Crystal & Symmetry & Method & Result \\
\hline
Na2HgSn & F-43m & AM05 & unit-cell volume 380.1 Å³; number of atoms in the cell 16 \\
cubic NiKCs$_2$F$_6$ & #225 & DFT (r2SCAN) & conventional cell volume 709.6 Å³; number of formula units Z 4 \\
monoclinic HgTeI & #12 & r2SCAN+rVV10 & cell volume 441.2 Å³; number of formula units Z 4 \\
TaW7 & P4/mmm & DFT (r2SCAN) & unit cell volume 129.4 Å³; number of formula units Z 1 \\
Tb3Fe2Pd2Pb4 & Immm & DFT (PBE) & cell volume 506.0 Å³; number of formula units Z 2 \\
orthorhombic YZnMgSi$_2$ & #47 & DFT-LDA & unit-cell volume 89.03 Å³; number of atoms in the cell 5 \\
Cu3NiO4 & P-1 & r2SCAN+U & cell volume V 566.7 Å³; number of atoms in the cell 56 \\
Cu$_{2}$NbTi$_{2}$W & P4mm & r2SCAN+D3(BJ) & unit cell volume (6 atoms) 88.27 Å³ \\